Calculated properties

At the r²SCAN level, Sc2(SO4)3 (scandium sulfate) in R-3c (remark: has imaginary modes) shows a softest phonon mode frequency (negative if unstable) of -34 1/cm, a frequency of the highest phonon mode of 1293 1/cm and a highest LO phonon frequency at Γ of 1293 1/cm.
At the r²SCAN level, Li6CuF12 in R-3 shows a density of electronic states at εF of 0.59 per eV per atom.
At the r²SCAN level, a (1 1 1) slab of L12 PbPd3 (remark: on (111), with the saddle 0.42 eV below the gas) shows a r2SCAN H2S(g) dissociative chemisorption barrier of 0.00 eV.
According to r²SCAN, glassy Cu–Hf (69 at.% Cu and 31 at.% Hf) (remark: a learned potential made the glass; this method failed its lab check) has a thermal conductivity at room temperature of 4.90 W m-1 K-1, an electronic thermal conductivity at room temperature of 4.40 W m-1 K-1 and a phononic thermal conductivity kph at room temperature of 0.50 W m-1 K-1.
At the r²SCAN level, cubic antiperovskite BiSr3N shows an a-axis lattice thermal conductivity at room temperature (r2SCAN, phonon BTE) of 2.87 W m-1 K-1, a BTE-calculated b-direction phonon thermal conductivity κph at room temperature in r2SCAN of 2.87 W m-1 K-1, a c-axis phonon thermal conductivity κph at room temperature (Boltzmann transport equation, r²SCAN meta-GGA) of 2.87 W m-1 K-1, a phonon mean-free-path at a normalised accumulated thermal conductivity of 0.5 at room temperature (Peierls–Boltzmann equation, r²SCAN) of 7.0 nm, an average LTC at room temperature excluding isotope scattering, from r2SCAN Boltzmann transport calculations of 2.87 W m-1 K-1 and a four-phonon scattering fraction for heat-carrying modes at room temperature from the Boltzmann transport equation with r2SCAN of 15.1 %.
According to r2SCAN+rVV10, amorphous Si95Al5 oxynitride with 44% N (remark: a learned potential made the glass) has a harmonic specific heat at 100 K of 0.207 J/g·K, a harmonic specific heat at 150 K of 0.359 J/g·K, a harmonic specific heat at 200 K of 0.495 J/g·K, a harmonic specific heat at 250 K of 0.613 J/g·K, a harmonic specific heat at room temperature of 0.712 J/g·K and a harmonic specific heat at 400 K of 0.863 J/g·K.
According to PBEsol, TiAl4GeO10 in Amm2 has a me* of 4.15 m_0.
At the r²SCAN level, SnRb2As2 in Ibam shows a K0 of 19 GPa.
According to r2SCAN+rVV10 with HSE06 band edges, the S(i) defect in stibnite antimony trisulfide (growth conditions giving the lowest defect formation energy) (remark: further charges may be stable) has a midgap formation energy of 0.98 eV.
According to r²SCAN, InAuPdHf in F-43m has a G of 27.4 GPa, a Young's modulus of 77.4 GPa, a Poisson ratio of 0.42, a ρ_calc of 13.5 g/cm³, a bulk modulus (K) of 153 GPa and a universal anisotropy index (5G_V/GR + KV/KR − 6) of 14.
At the r²SCAN level, Co2Fe in C2/m shows a ρ × λ (worst axis) of 8.59 ×10⁻¹⁶ Ω m² and a charge-current spin polarization Pj of 63 %.
At the r²SCAN level, CuPdLa in C2/m shows a n(Cu 3d) per atom summed over filled states of 9.7 and a centroid of the occupied Cu 3d PDOS (EF = 0) of -2.97 eV.
According to r²SCAN, the neutral V(Nb) defect (next to 8 Mn) in FeMn3Nb4 in Pmmm (32-atom supercell) (remark: doubtful) has an average nearest-neighbor outward relaxation at the defect site of 0.056 Å and a largest displacement magnitude among host-lattice atoms of 0.120 Å.
At the r2SCAN+rVV10 with HSE06 band edges level, I on Se's site in BiAl2Se4 in P4/nnc shows an emission linewidth at room temperature for hole capture by the 0 charge state of 0.46 eV.
At the r²SCAN level, Ir3ErB2 in P6/mmm shows a highest phonon energy ħω_max of 91 meV.
According to MACE-MPA-0 (machine-learned potential), InGa3BAs5 in R3m has a wavenumber of the lowest-lying optical phonon at the Brillouin zone centre (negative if imaginary) of 35.91 1/cm.